Calculated properties

At the r²SCAN level, La$_2$Ru$_2$Sn$_2$N (C2/m) shows an unscreened intraband plasma energy of 2.41 eV, a minimum Drude plasma frequency over polarization directions of 1.47 eV, a lowest plasmon energy ħω_pl of 13.73 eV, a solar energy absorption of an opaque layer of 49 %, a visible transmittance T$_{vis}$ at a film thickness of 10 nm of 26 % and a bandwidth of hyperbolic dispersion of 0.00 eV.
At the r2SCAN+rVV10 shifted to the HSE06 gap level, K$_2$SbBr$_5$ (C2) shows a refractive index in the long-wavelength limit of 1.89, a high-frequency relative permittivity of 3.59, an index of refraction at 589 nm of 2.07, a Δn(λ → ∞) of 0.024, an optical birefringence at 589 nm of 0.230 and a direct absorption edge (α = 1 μm⁻¹) of 2.36 eV.
According to r²SCAN, Ru2Ga13 (P-1) has a Ru-4d N(E$_F$) per eV per Ru atom of 0.41, a Ga-4s N(E$_F$) per eV per Ga atom of 0.059 and a Ga-4p N(E$_F$) per eV per Ga atom of 0.16.
At the r2SCAN with HSE06 band edges level, $\mathrm{Be_{B}}$ in Ra$_2$B$_5$O$_9$I (Pnn2) (Wyckoff position 4c at (0.18, 0.3, 0.5)) (remark: further charges may be stable) shows a number of unpaired electrons in the 0 charge state of 1 and a number of unpaired electrons in the -1 charge state of 0.00.
According to DFT (HSE06), trirutile Ta$_2$VO$_6$ (start: HSE06) has an E$_g$ (HSE06 starting point for G₀W₀) of 1.55 eV.
According to r²SCAN, K$_2$Pt(CN)$_6$ (P-31m) has a V$_{zz}$ at the K nucleus of 0.84 ×10²¹ V/m², a η$_Q$(K) of 0.00, a magnitude of the K quadrupole coupling constant of 1.23 MHz, a highest nuclear quadrupole resonance frequency of potassium of 0.615 MHz, a V$_{zz}$ at the C nucleus of -4.36 ×10²¹ V/m² and a η$_Q$(C) of 0.07.
According to r²SCAN, ordered PbZr$_{0.5}$Ti$_{0.5}$O$_3$ (P4mm) has an E$_f$ of -2.6 eV per atom.
At the r²SCAN level, NaRh$_6$Si$_4$ (P-6m2) shows a Re ε$_r$ at 633 nm wavelength of 3.5 and an ε$_2$ at 633 nm of 19.
According to r²SCAN, YIrGaAl$_4$ (P4/mmm) has an electronic density of states N(E$_F$) with SO coupling of 0.21 per eV per atom.
According to a learned potential, at 300 K with vibrations, on a structure that the potential relaxed and DFT didn't, ordered OsTe$_{0.75}$Se$_{1.25}$ (R3) has a V(300 K) from an ML potential including phonons of 19.15 Å³ per atom.
According to r²SCAN, PuSnO (P4/nmm) has a ΔE$_{hull}$ of 0.0 meV/atom, a cohesion energy of 5.22 eV per atom, a density of 9.96 g/cm3 and a formation energy E$_f$ calculated with spin–orbit coupling (SOC) of -2.107 eV per atom.
According to r²SCAN, PdCr$_2$Se$_4$ (Fd-3m) has an absorption cross section per unit volume of a small sphere in water from 400 to 700 nm of 13 μm²/μm³ and an absorption cross section per unit volume of a small sphere in water from 700 to 1350 nm of 13 μm²/μm³.
At the HSE06 level, SrRh$_2$O$_6$ (P-31m) shows a computed bandgap of 1.1 eV.
According to r²SCAN, Ti$_2$Pt$_2$Au (P4/mbm) has a reflectivity at 450 nm of 45 %, a reflectivity at 550 nm of 54 %, a reflectivity at 633 nm of 55 % and a reflectivity at 650 nm of 55 %.
According to r²SCAN, Ta$_2$O$_5$ (Pmmn) has an E$_f$ of -3.1 eV per atom. Measurements on Ta2O5 (phase not stated) find a formation enthalpy of -2090 kJ/mol (298 K).
According to r2SCAN+rVV10 shifted to the HSE06 gap, C21H17ClFN3O2 (P1) has a refractive index for 589 nm light polarised at an angle of 32° to the b-axis of 1.63, a RI at 589 nm (11° from the c axis) of 1.87 and a RI at 589 nm (vibration direction 41° from a) of 1.95.
According to r2SCAN+rVV10, K$_3$InSe$_3$ (C2/m) has an In–Se nearest-neighbor distance of 2.53 angstrom and a K–Se nearest-neighbor distance of 3.10 angstrom.
At the r2SCAN+rVV10 level, a NbO(100)/tetragonal ZrO$_2$(001) stack shows a shortest nearest-neighbour distance across the interface of 2.02 angstrom and an interface dipole of -1.40 eV.
At the r²SCAN level, Ba$_4$Mg (Cmme) shows a cell volume per atom of 57 Å³ per atom.
According to r2SCAN+rVV10 with HSE06 band edges, $\mathrm{V_{Te}}$ in Cu$_2$MgGeTe$_4$ (I-42m) (under the most favorable growth conditions for the defect) (remark: further charges may be stable) has a formation energy for E$_F$ in the middle of the band gap of 1.93 eV.
According to r²SCAN, ScRe$_2$CoB$_3$ (Cmcm) has an E$_f$ of -0.4 eV per atom.
According to HSE06, Ba$_2$LaNbO$_6$ (C2/m) has a computed bandgap of 4.6 eV.
At the r2SCAN+rVV10 level, C4H9FNO3P (P212121) shows a V$_{zz}$ at the F nucleus of 27.8 ×10²¹ V/m² and a η$_Q$(F) of 0.02.
According to r2SCAN+rVV10 with HSE06 band edges, $\mathrm{F_{O}}$ in PrOBr (P4/nmm) (remark: further charges may be stable; 4f levels left out) has a (0/1+) defect level above the top of the valence band of 5.32 eV and a (0/1+) defect level below the bottom of the conduction band of 0.21 eV.